Calculated properties

| Compound | Functional | Remark | Electron barrier height [eV] | Hole barrier height [eV] |
|---|---|---|---|---|
| Im-3m Li(100) on Pnma Mg2SiO4(100) | r2SCAN+rVV10 with HSE06 band edges | this method failed a lab check: a barrier's change between two metals on one substrate | 1.25 | 5.53 |